DFT-r2SCAN predicts that HfAuGa in F-43m has a square root of the per-axis mean-square displacement (MSD) of Hf at 0 K of 0.029 Å, a square root of the per-axis mean-square displacement (MSD) of Au at 0 K of 0.029 Å and a square root of the per-axis mean-square displacement (MSD) of Ga at 0 K of 0.040 Å.